When AlB5As6 (Amm2) is calculated with PBE+D3(BJ), the cell volume V (24 atoms) is 451.6 Å³.
We ran r²SCAN on O8SbSn3 (No. 71) and found that its cell volume V (24 atoms) is 299.3 Å³.
We ran PET-OMAD-S (machine-learned potential) on rocksalt HNa and found that its cell volume V (Z = 4) is 110.3 Å³ and its volume per atom is 13.79 Å³.
When As4Ga3In3N2 (No. 156) is calculated with PET-MAD-S 1.6 (machine-learned potential), the cell volume V is 251.7 Å³ and the number of formula units Z is 1.
We ran r²SCAN on Ga3BP4 (P-4m2) and found that its cell volume V (Z = 1) is 143.4 Å³.
We ran SCAN on Mg3S2Se (No. 187) and found that its cell volume V is 111.9 Å³ and its number of atoms in the cell is 6.
When NbPtTi2 (No. 225) is calculated with r²SCAN+SOC, the cell volume V (16 atoms) is 253.6 Å³ and the volume per atom is 15.85 Å³.
When Na2Se (No. 194) is calculated with r²SCAN, the cell volume V (6 atoms) is 135.8 Å³.